Simulation summary

HfCoRu2B in P4/mmm / DFT-r2SCAN / n(B 2p) per atom summed over filled states: 2.5 / B 2p-band center vs. E_F (occupied states): -4.57 eV
Na2MgB4N4H20 in I41/a / DFT-r2SCAN / n(B 2p) per atom summed over filled states: 2.5 / B 2p-band center vs. VBM (occupied states): -1.95 eV / n(N 2p) per atom summed over filled states: 4.4 / N 2p-band center vs. VBM (occupied states): -3.73 eV / n(H 1s) per atom summed over filled states: 0.8 / H 1s-band center vs. VBM (occupied states): -3.22 eV
Cs3AcPu2Se6 in C2/m / r²SCAN+rVV10 / n(Cs 5p) per atom summed over filled states: 6.0 / Cs 5p-band center vs. VBM (occupied states): -8.95 eV / n(Ac 6d) per atom summed over filled states: 1.8 / n(Ac 5f) per atom summed over filled states: 0.4 / Ac 5f-band center vs. VBM (occupied states): -2.30 eV / n(Pu 6d) per atom summed over filled states: 2.0
Ba2Au4GeSi3 in P-4m2 / DFT-r2SCAN / n(Ge 4p) per atom summed over filled states: 3.0 / Ge 4p-band center vs. E_F (occupied states): -3.25 eV / n(Si 3p) per atom summed over filled states: 3.2 / Si 3p-band center vs. E_F (occupied states): -3.06 eV
VMoIr2 in P4/mmm / DFT-r2SCAN / n(V 3d) per atom summed over filled states: 3.8 / V 3d-band center vs. E_F (occupied states): -1.95 eV / n(Mo 4d) per atom summed over filled states: 5.2 / Mo 4d-band center vs. E_F (occupied states): -2.96 eV / n(Ir 5d) per atom summed over filled states: 7.9 / Ir 5d-band center vs. E_F (occupied states): -3.49 eV
LaRuAl5 in P4/mmm / DFT-r2SCAN / n(La 5d) per atom summed over filled states: 2.8 / La 5d-band center vs. E_F (occupied states): -2.24 eV / n(La 4f) per atom summed over filled states: 0.1 / La 4f-band center vs. E_F (occupied states): -1.45 eV / n(Ru 4d) per atom summed over filled states: 7.7 / Ru 4d-band center vs. E_F (occupied states): -2.38 eV
Pb4Y3BiO14 in R-3m / DFT-r2SCAN / n(Bi 6s) per atom summed over filled states: 1.9 / Bi 6s-band center vs. VBM (occupied states): -8.02 eV / n(Bi 6p) per atom summed over filled states: 1.2 / Bi 6p-band center vs. VBM (occupied states): -3.40 eV / n(O 2p) per atom summed over filled states: 4.9 / O 2p-band center vs. VBM (occupied states): -2.15 eV
PtOCl3 in P2/c / r²SCAN+rVV10 / n(Pt 5d) per atom summed over filled states: 8.0 / Pt 5d-band center vs. VBM (occupied states): -4.00 eV / n(O 2p) per atom summed over filled states: 4.1 / O 2p-band center vs. VBM (occupied states): -4.61 eV / n(Cl 3p) per atom summed over filled states: 5.2 / Cl 3p-band center vs. VBM (occupied states): -3.06 eV
LaGe in Cmcm / DFT-r2SCAN / n(Ge 4p) per atom summed over filled states: 2.7 / Ge 4p-band center vs. E_F (occupied states): -2.47 eV
CuHgSBr in Pmma / r²SCAN+rVV10 / n(Cu 3d) per atom summed over filled states: 9.8 / Cu 3d-band center vs. VBM (occupied states): -1.48 eV / n(Hg 5d) per atom summed over filled states: 9.9 / Hg 5d-band center vs. VBM (occupied states): -7.33 eV / n(S 3p) per atom summed over filled states: 4.8 / S 3p-band center vs. VBM (occupied states): -4.35 eV
C10H11CoNO8 in P21 / r²SCAN+rVV10 / n(C 2p) per atom summed over filled states: 2.3 / C 2p-band center vs. VBM (occupied states): -6.15 eV / n(O 2p) per atom summed over filled states: 4.7 / O 2p-band center vs. VBM (occupied states): -5.22 eV
NaLiBa2Br6 in P21/c / r²SCAN+rVV10 / n(Ba 5p) per atom summed over filled states: 6.0 / Ba 5p-band center vs. VBM (occupied states): -11.18 eV / n(Br 4p) per atom summed over filled states: 5.8 / Br 4p-band center vs. VBM (occupied states): -1.12 eV